Calculated properties

compound  method  saddle energy on oxide [eV]  reaction energy on oxide [eV]
(dimethylamino)trimethylsilane (DMATMS) at 200 °C  Ours   (PBE-D3)  0.20  -0.72
methoxytrimethylsilane at 150 °C  B3LYP-D3(BJ)  1.00  -0.32